Calculated properties

CdI2-type stannic selenide; rVV10; unit cell volume (Z = 1): 81.45 Å³